Computed values

When Ca3Ta5O15 in #127 is calculated with r2SCAN, the cell volume (Z = 2) is 595.7 Å³.
We ran r2SCAN on CsLiCl2 in P4/nmm and found that its cell volume (8 atoms) is 228.2 Å³.
We ran MACE-MPA-0 (machine-learned potential) on Cs2TlVSe4 in I-42m and found that its cell volume (16 atoms) is 591.6 Å³.
When Ba3Ti2O7 in #139 is calculated with r2SCANh, the cell volume (24 atoms) is 339.6 Å³.